Compound & Symmetry & Method & Weight fraction released as H$_{2}$ in the first step [%] \\
\hline
monoclinic B1 H4 K2 & P2$_{1}$/m & r²SCAN & 3.97 \\